Calculated properties

Task: estimate the DFT-PBE result for Na₂LiSc₃S₆ (space group P2/m, no. 10).
Answer: cell volume V (Z = 1) 223.6 Å³